Calculated properties

LaScNi2Sn2 (space group P-3m1)
functional: DFT-r2SCAN
unit cell volume: 125.6 Å³
number of formula units Z: 1

MgZn2Be2Te5 (space group P-4m2)
functional: SCAN
unit cell volume: 535.4 Å³
number of atoms in the cell: 20

Pb2FeNbO6 (space group Fm-3m)
functional: DFT-HSE06
remark: not the ground state
conventional cell volume: 507.8 Å³
number of atoms in the cell: 40

Zn2P2S6 (space group C2/m)
functional: r2SCAN+D4
cell volume V (20 atoms): 397.4 Å³

ScHfN2F (space group P-6m2)
functional: DFT-PBE
volume of the unit cell (5 atoms): 66.92 Å³

Mn2FeCl6 (space group P21212)
functional: r2SCAN+U
unit-cell volume: 400.0 Å³
number of atoms in the cell: 18

GaAlS3 (space group Cc)
functional: DFT-PBEsol
cell volume V: 426.8 Å³
number of atoms in the cell: 20
volume per atom: 21.34 Å³

Mg3ZnO4 (space group Pm-3m)
functional: rigid-ion Morse (force field)
cell volume: 75.28 Å³
number of atoms in the cell: 8
volume per atom: 9.410 Å³

Gd2CI2 (space group P-3m1)
functional: r2SCAN+rVV10
volume of the unit cell: 138.5 Å³
number of formula units Z: 1

RuCu4Al5 (space group P4/m)
functional: DFT-HSE06
volume of the conventional unit cell: 131.5 Å³
number of atoms in the cell: 10
volume per atom: 13.15 Å³

Rb3Sc2NpS6 (space group C2/m)
functional: r2SCAN+rVV10
volume of the conventional unit cell (24 atoms): 613.0 Å³

Y2Sc2AlInN6 (space group P2/m)
functional: DFT-r2SCAN
volume of the conventional unit cell: 148.0 Å³
number of formula units Z: 1